Computed values

Within PET-OMAD-S (machine-learned potential), SnSiC2 [R3m, #160] is found to have a cell volume (hexagonal axes) of 156.7 Å³ and a number of formula units Z of 3.
SrS3 [Pc] was studied in PET-MAD-S 1.6 (machine-learned potential), where its cell volume equals 201.8 Å³, its number of formula units Z equals 2 and its volume per atom equals 25.23 Å³.
A15 Mo3Al [Pm-3n] was studied in DFT (r2SCAN), where its cell volume equals 121.0 Å³ and its number of atoms in the cell equals 8.
Within PET-MAD-S 1.6 (machine-learned potential), NaAgO (sodium silver oxide) [F-43m, #216] is found to have a cell volume of 175.9 Å³, a number of formula units Z of 4 and a volume per atom of 14.66 Å³.
Within r2SCAN+rVV10, full-Heusler LuNi2Sn is found to have a cell volume (16 atoms) of 251.8 Å³.
Within DFT (r2SCAN), CsRuSe2 (cesium ruthenium selenide) [C2/c, #15] is found to have a cell volume (16 atoms) of 519.8 Å³.
Within DFT (PBEsol), LiSmS2 (lithium samarium sulfide) [R-3m, #166] is found to have a cell volume (hexagonal axes) of 244.3 Å³ and a number of formula units Z of 3.
wurtzite beryllium telluride was studied in DFT (r2SCAN), where its cell volume equals 90.56 Å³ and its number of atoms in the cell equals 4.
Within LAK, Ti2MoAl intermetallic [Fm-3m, #225] is found to have a cell volume of 263.7 Å³ and a number of formula units Z of 4.
TaNi2Te3 (tantalum nickel telluride) [P21/m, #11] was studied in r2SCAN+rVV10, where its cell volume (Z = 2) equals 272.9 Å³.
ThSi2-type erbium disilicide was studied in PET-OMat-S (machine-learned potential) (remark: doubtful: it relaxed to a cell whose proportions differ from the given one's by over 8%), where its cell volume equals 226.8 Å³, its number of formula units Z equals 4 and its volume per atom equals 18.90 Å³.
Cd5TeS4 [Cm, #8] was studied in hybrid DFT (HSE06), where its cell volume equals 1090 Å³, its number of formula units Z equals 4 and its volume per atom equals 27.26 Å³.
YLuCd2P2O2 [P2/m] was studied in DFT (r2SCAN), where its cell volume (Z = 2) equals 289.5 Å³.
GeSSe [I212121, #24] was studied in DFT (LDA) (remark: doubtful: it relaxed to a cell whose proportions differ from the given one's by over 8%), where its cell volume (12 atoms) equals 282.9 Å³.
Mn3Co4Ge6 (manganese cobalt germanide) [Cmm2, #35] was studied in DFT (r2SCAN), where its cell volume (26 atoms) equals 344.8 Å³ and its volume per atom equals 13.26 Å³.
Li4SbS2I3 [P21, #4] was studied in r2SCAN+D4, where its cell volume equals 508.4 Å³ and its number of atoms in the cell equals 20.
Within r2SCAN+rVV10, NaScI3 (sodium scandium iodide) [P6322, #182] is found to have a cell volume (Z = 2) of 348.1 Å³.
Ta3Co2Ni4Zn3 intermetallic [P-3m1, #164] was studied in DFT (r2SCAN), where its cell volume (12 atoms) equals 154.7 Å³.
Within HISS, Cu2CdVS2Se2 [Fmm2, #42] is found to have a cell volume of 683.8 Å³, a number of atoms in the cell of 32 and a volume per atom of 21.37 Å³.
ScMn2Sb2 [P-3m1] was studied in DFT (PBEsol), where its cell volume (Z = 1) equals 106.1 Å³.
rock-salt LaTe [Fm-3m] was studied in DFT (PBE), where its cell volume equals 272.4 Å³ and its number of formula units Z equals 4.
Within DFT (PBEsol), CoFeC4 (cobalt iron carbide) [R-3m, #166] is found to have a cell volume (hexagonal axes, 18 atoms) of 138.3 Å³.
NiCd3 [Pm-3m] was studied in DFT (PBEsol), where its cell volume equals 68.66 Å³ and its number of atoms in the cell equals 4.
spinel HgAl2S4 was studied in SevenNet-0+D3(BJ) (machine-learned potential), where its cell volume (Z = 8) equals 1088 Å³ and its volume per atom equals 19.43 Å³.